{"formula": "Cd₄MgO₅", "sg": "R3m", "xc": "DFT (LDA)", "volume of the unit cell (hexagonal axes, 30 atoms) [Å³]": 448.9, "volume per atom [Å³]": 14.96}
{"formula": "stannite CCdTS", "sg": "I4̄2m", "xc": "PBE0", "volume of the unit cell (16 atoms) [Å³]": 343.5, "volume per atom [Å³]": 21.47}